{"formula": "Al3 Fe4 Ti2", "sg": "No. 164", "xc": "r2SCAN meta-GGA", "DOS at the Fermi level [per eV per atom]": 0.17}
{"formula": "Ga1 Ge1 La1 Zn2", "sg": "No. 129", "xc": "r2SCAN meta-GGA", "real part of the relative permittivity at 633 nm": 3.3, "imaginary part of the dielectric function at 633 nm": 26}